{"formula": "AuAlSe2", "sg": "I-42d, no. 122", "xc": "mBEEF", "unit cell volume [Å³]": 382.4, "number of atoms in the cell": 16}
{"formula": "Al5AsTe3Se", "sg": "Imm2, no. 44", "xc": "DFT-r2SCAN", "unit cell volume [Å³]": 453.9, "number of formula units Z": 2}
{"formula": "TaZn2", "sg": "P63/mmc, no. 194", "xc": "DFT-PBE", "volume of the unit cell [Å³]": 179.9, "number of formula units Z": 4}
{"formula": "KBH4", "sg": "P42/nmc", "xc": "DFT-HSE06", "conventional cell volume (Z = 2) [Å³]": 147.8}
{"formula": "CaMnF6", "sg": "P312, no. 149", "xc": "PBEsol+U", "cell volume V [Å³]": 104.1, "number of formula units Z": 1, "volume per atom [Å³]": 13.02}
{"formula": "B2 RhGa", "xc": "DFT (LDA)", "unit cell volume (Z = 1) [Å³]": 26.31}
{"formula": "Sc2Al", "sg": "P63/mmc, no. 194", "xc": "DFT-HSE06", "unit cell volume (Z = 2) [Å³]": 128.0}
{"formula": "Ga5P2As2Sb", "sg": "Imm2, no. 44", "xc": "GFN1-xTB (tight binding)", "unit cell volume (20 atoms) [Å³]": 486.0}
{"formula": "Bi4Se3O4", "sg": "Amm2, no. 38", "xc": "DFT-HSE06", "volume of the conventional unit cell [Å³]": 433.4, "number of atoms in the cell": 22}
{"formula": "monoclinic double perovskite strontium gadolinium tantalate", "xc": "r²SCAN+rVV10", "cell volume [Å³]": 284.4, "number of formula units Z": 2}
{"formula": "RbCr2NS2", "sg": "P4/mmm, no. 123", "xc": "DFT-r2SCAN", "volume of the conventional unit cell [Å³]": 108.5, "number of formula units Z": 1}
{"formula": "Li2TaNbP2F2", "sg": "P-6m2, no. 187", "xc": "SevenNet-0 (machine-learned potential)", "unit cell volume [Å³]": 326.9, "number of formula units Z": 3, "volume per atom [Å³]": 13.62}
{"formula": "Tl4Se2S", "sg": "Cmcm, no. 63", "xc": "r²SCAN+rVV10", "volume of the conventional unit cell [Å³]": 843.9, "number of formula units Z": 4}
{"formula": "Ca2AgO6I", "sg": "R3", "xc": "MACE-MPA-0+D3(BJ) (machine-learned potential)", "unit cell volume (hexagonal axes, Z = 3) [Å³]": 430.1}
{"formula": "AcCu2GaS4", "sg": "I222, no. 23", "xc": "DFT-r2SCAN", "unit cell volume (Z = 2) [Å³]": 335.7}
{"formula": "NiAs-type IrSb", "xc": "DFT-PBEsol", "cell volume V [Å³]": 77.20, "number of atoms in the cell": 4, "volume per atom [Å³]": 19.30}
{"formula": "Hg4SeTe3", "sg": "P-4m2, no. 115", "xc": "DFT-PBE", "cell volume (8 atoms) [Å³]": 286.2}
{"formula": "Mo2RuAl4B2", "sg": "Cmmm, no. 65", "xc": "DFT-r2SCAN", "unit-cell volume (18 atoms) [Å³]": 221.2}
{"formula": "SrGaGe", "sg": "P63/mmc, no. 194", "xc": "r²SCAN+rVV10", "unit-cell volume (Z = 4) [Å³]": 294.2}
{"formula": "Ba2ReH7", "sg": "Cm", "xc": "DFT-PBEsol", "unit cell volume [Å³]": 278.3, "number of atoms in the cell": 20}
{"formula": "Cu3SeAt", "sg": "Cm", "xc": "r²SCAN+rVV10", "unit-cell volume [Å³]": 209.5, "number of formula units Z": 2}
{"formula": "PbSiC2", "sg": "P-4m2", "xc": "DFT-PBE", "unit cell volume [Å³]": 56.37, "number of atoms in the cell": 4, "volume per atom [Å³]": 14.09}
{"formula": "hexagonal Sc3In", "xc": "vdW-DF3-opt2", "cell volume V (Z = 2) [Å³]": 180.1, "volume per atom [Å³]": 22.51}
{"formula": "SrCrSnAs2", "sg": "Pbcm, no. 57", "xc": "r²SCAN+rVV10", "cell volume V (Z = 16) [Å³]": 1938}